At the r2SCAN level, La<sub>3</sub>Ir<sub>2</sub>Ga<sub>2</sub> [Pbcm] shows an energy above hull of 0.0 meV/atom, a cohesive energy of 5.36 eV/atom, a states at Fermi level of 0.51 per eV per atom, an unenhanced Sommerfeld coefficient of 8.33 mJ/(mol K²), a density of 9.47 g/cm³ and a formation energy with spin-orbit coupling of -0.818 eV/atom. According to r2SCAN, ScRhP [Pnma] has an energy above hull of 0.0 meV/atom, a cohesive energy of 5.68 eV/atom, a states at Fermi level of 0.64 per eV per atom, an unenhanced Sommerfeld coefficient of 4.53 mJ/(mol K²) and a density of 6.56 g/cm³. According to r2SCAN, Ca2Ir4InGe3 [P-4m2] has an energy above hull of 46 meV/atom, a cohesive energy of 5.29 eV/atom, a states at Fermi level of 0.40 per eV per atom, an unenhanced Sommerfeld coefficient of 9.3 mJ/(mol K²), a density of 10.51 g/cm³ and a formation energy with spin-orbit coupling of -0.603 eV/atom. At the r2SCAN level, ScCo<sub>5</sub>P<sub>2</sub> [Immm] shows an energy above hull of 139 meV/atom, a cohesive energy of 4.82 eV/atom, a states at Fermi level of 0.54 per eV per atom, an unenhanced Sommerfeld coefficient of 10.16 mJ/(mol K²) and a density of 7.00 g/cm³. According to r2SCAN, Cr<sub>4</sub>GaGeN<sub>2</sub> [P-6m2] has an energy above hull of 65 meV/atom, a cohesive energy of 4.19 eV/atom, a states at Fermi level of 0.53 per eV per atom, an unenhanced Sommerfeld coefficient of 9.92 mJ/(mol K²) and a density of 6.70 g/cm³. At the r2SCAN level, La2Ni3ZnGa4 [P-4m2] shows an energy above hull of 35 meV/atom, a cohesive energy of 4.02 eV/atom, a states at Fermi level of 0.77 per eV per atom, an unenhanced Sommerfeld coefficient of 18.2 mJ/(mol K²) and a density of 7.41 g/cm³. At the r2SCAN level, La<sub>2</sub>ScZn [Imm2] shows an energy above hull of 56 meV/atom, a cohesive energy of 3.49 eV/atom, a states at Fermi level of 1.05 per eV per atom, an unenhanced Sommerfeld coefficient of 9.92 mJ/(mol K²) and a density of 5.69 g/cm³. At the r2SCAN level, Fe3NiP4 [Pm] shows an energy above hull of 32 meV/atom, a cohesive energy of 4.45 eV/atom, a states at Fermi level of 0.26 per eV per atom, an unenhanced Sommerfeld coefficient of 4.96 mJ/(mol K²) and a density of 6.29 g/cm³. At the r2SCAN level, Ni6Pt5Ge [Immm] shows an energy above hull of 37 meV/atom, a cohesive energy of 5.16 eV/atom, a states at Fermi level of 1.11 per eV per atom, an unenhanced Sommerfeld coefficient of 31.4 mJ/(mol K²), a density of 14.94 g/cm³ and a formation energy with spin-orbit coupling of -0.141 eV/atom. According to r²SCAN+rVV10, Cs4TlBi3 [Pmm2] has an energy above hull of 40 meV/atom, a cohesive energy of 2.10 eV/atom, a states at Fermi level of 0.22 per eV per atom, an unenhanced Sommerfeld coefficient of 4.08 mJ/(mol K²), a density of 5.65 g/cm³ and a formation energy with spin-orbit coupling of -0.490 eV/atom. At the r2SCAN level, La<sub>2</sub>PaN<sub>4</sub> [Pbam] shows an energy above hull of 72 meV/atom, a cohesive energy of 6.34 eV/atom, a states at Fermi level of 0.19 per eV per atom, an unenhanced Sommerfeld coefficient of 3.22 mJ/(mol K²), a density of 8.02 g/cm³ and a formation energy with spin-orbit coupling of -1.603 eV/atom. According to r²SCAN+U, NaWO<sub>3</sub> [Pm-3m] has an energy above hull of 23 meV/atom, a states at Fermi level of 0.17 per eV per atom, an unenhanced Sommerfeld coefficient of 2.00 mJ/(mol K²), a density of 7.21 g/cm³ and a states at Fermi level with spin-orbit coupling of 0.19 per eV per atom. According to r2SCAN, Mg<sub>2</sub>MoCo<sub>5</sub>B<sub>2</sub> [P4/mbm] has an energy above hull of 125 meV/atom, a cohesive energy of 4.56 eV/atom, a states at Fermi level of 0.35 per eV per atom, an unenhanced Sommerfeld coefficient of 8.4 mJ/(mol K²) and a density of 6.97 g/cm³. At the r2SCAN level, PtAu [Cmmm] shows an energy above hull of 37 meV/atom, a cohesive energy of 4.51 eV/atom, a states at Fermi level of 0.53 per eV per atom, an unenhanced Sommerfeld coefficient of 2.48 mJ/(mol K²), a density of 19.74 g/cm³ and a formation energy with spin-orbit coupling of 0.035 eV/atom. At the r2SCAN level, MnNb3Se6 [P6322] shows an energy above hull of 0.0 meV/atom, a cohesive energy of 4.82 eV/atom, a states at Fermi level of 0.36 per eV per atom, an unenhanced Sommerfeld coefficient of 8.5 mJ/(mol K²) and a density of 6.37 g/cm³. According to r2SCAN, Zr<sub>6</sub>IrP<sub>2</sub> [P-62m] has an energy above hull of 67 meV/atom, a cohesive energy of 6.32 eV/atom, a states at Fermi level of 0.93 per eV per atom, an unenhanced Sommerfeld coefficient of 19.62 mJ/(mol K²), a density of 7.68 g/cm³ and a formation energy with spin-orbit coupling of -0.987 eV/atom. At the r2SCAN level, ScNiPt<sub>4</sub>Ga<sub>2</sub> [P4/mmm] shows an energy above hull of 82 meV/atom, a cohesive energy of 5.40 eV/atom, a states at Fermi level of 0.36 per eV per atom, an unenhanced Sommerfeld coefficient of 6.80 mJ/(mol K²), a density of 14.46 g/cm³ and a formation energy with spin-orbit coupling of -0.738 eV/atom. At the r2SCAN level, CuNiS<sub>2</sub> [Cmc2<sub>1</sub>] shows an energy above hull of 20 meV/atom, a cohesive energy of 3.99 eV/atom, a states at Fermi level of 0.14 per eV per atom, an unenhanced Sommerfeld coefficient of 1.28 mJ/(mol K²) and a density of 4.73 g/cm³. At the r2SCAN level, ScHf<sub>3</sub>Ti<sub>2</sub> [P-62m] shows an energy above hull of 49 meV/atom, a cohesive energy of 5.38 eV/atom, a states at Fermi level of 0.62 per eV per atom, an unenhanced Sommerfeld coefficient of 8.76 mJ/(mol K²), a density of 8.87 g/cm³ and a formation energy with spin-orbit coupling of 0.033 eV/atom. According to r2SCAN, Ni<sub>5</sub>GeAs<sub>2</sub> [Immm] has an energy above hull of 58 meV/atom, a cohesive energy of 4.34 eV/atom, a states at Fermi level of 0.63 per eV per atom, an unenhanced Sommerfeld coefficient of 11.84 mJ/(mol K²) and a density of 8.49 g/cm³. According to r2SCAN, Sr<sub>2</sub>RhZn<sub>3</sub>Ga<sub>4</sub> [P-4m2] has an energy above hull of 65 meV/atom, a cohesive energy of 2.93 eV/atom, a states at Fermi level of 0.44 per eV per atom, an unenhanced Sommerfeld coefficient of 10.3 mJ/(mol K²) and a density of 6.29 g/cm³. According to r2SCAN, Ca<sub>3</sub>Au<sub>4</sub>In [R-3m] has an energy above hull of 56 meV/atom, a cohesive energy of 3.53 eV/atom, a states at Fermi level of 0.40 per eV per atom, an unenhanced Sommerfeld coefficient of 7.52 mJ/(mol K²), a density of 9.44 g/cm³ and a formation energy with spin-orbit coupling of -0.733 eV/atom. According to r2SCAN, LiBa4Y2Cu5O14 [Fmm2] has an energy above hull of 7 meV/atom, a cohesive energy of 5.10 eV/atom, a states at Fermi level of 0.19 per eV per atom, an unenhanced Sommerfeld coefficient of 12.0 mJ/(mol K²) and a density of 6.18 g/cm³. According to r2SCAN, La<sub>7</sub>Al [Fm-3m] has an energy above hull of 74 meV/atom, a cohesive energy of 3.94 eV/atom, a states at Fermi level of 1.09 per eV per atom, an unenhanced Sommerfeld coefficient of 20.48 mJ/(mol K²) and a density of 6.26 g/cm³. According to r²SCAN+rVV10, In<sub>3</sub>Sb<sub>2</sub> [P-3m1] has an energy above hull of 131 meV/atom, a cohesive energy of 2.74 eV/atom, a states at Fermi level of 0.33 per eV per atom, an unenhanced Sommerfeld coefficient of 3.95 mJ/(mol K²), a density of 6.44 g/cm³ and a formation energy with spin-orbit coupling of -0.028 eV/atom. According to r2SCAN, CoPt<sub>3</sub>Sb<sub>8</sub> [R-3] has an energy above hull of 38 meV/atom, a cohesive energy of 3.90 eV/atom, a states at Fermi level of 0.30 per eV per atom, an unenhanced Sommerfeld coefficient of 8.4 mJ/(mol K²), a density of 10.08 g/cm³ and a formation energy with spin-orbit coupling of -0.380 eV/atom. At the r2SCAN level, Ca2IrAuC [P4/mmm] shows an energy above hull of 47 meV/atom, a cohesive energy of 4.99 eV/atom, a states at Fermi level of 0.29 per eV per atom, an unenhanced Sommerfeld coefficient of 3.40 mJ/(mol K²), a density of 8.00 g/cm³ and a formation energy with spin-orbit coupling of -0.516 eV/atom. At the r2SCAN level, CaY<sub>5</sub>N<sub>6</sub> [C2/m] shows an energy above hull of 52 meV/atom, a cohesive energy of 6.01 eV/atom, a states at Fermi level of 0.52 per eV per atom, an unenhanced Sommerfeld coefficient of 14.6 mJ/(mol K²) and a density of 5.33 g/cm³. At the r2SCAN level, YNi<sub>2</sub>Sn [Fm-3m] shows an energy above hull of 109 meV/atom, a cohesive energy of 4.61 eV/atom, a states at Fermi level of 0.70 per eV per atom, an unenhanced Sommerfeld coefficient of 6.60 mJ/(mol K²), a density of 8.08 g/cm³ and a formation energy with spin-orbit coupling of -0.433 eV/atom. At the r2SCAN level, ZrCu3 [Fm-3m] shows an energy above hull of 88 meV/atom, a cohesive energy of 4.43 eV/atom, a states at Fermi level of 0.68 per eV per atom, an unenhanced Sommerfeld coefficient of 6.40 mJ/(mol K²) and a density of 8.24 g/cm³. According to r2SCAN, Zr3Ti2Ni3 [P63/mcm] has an energy above hull of 24 meV/atom, a cohesive energy of 5.37 eV/atom, a states at Fermi level of 1.02 per eV per atom, an unenhanced Sommerfeld coefficient of 19.12 mJ/(mol K²) and a density of 6.84 g/cm³. At the r²SCAN+rVV10 level, Pb4HgSe5 [I4/mmm] shows an energy above hull of 44 meV/atom, a cohesive energy of 3.21 eV/atom, a states at Fermi level of 0.03 per eV per atom, an unenhanced Sommerfeld coefficient of 0.8 mJ/(mol K²), a density of 8.46 g/cm³ and a formation energy with spin-orbit coupling of -0.459 eV/atom.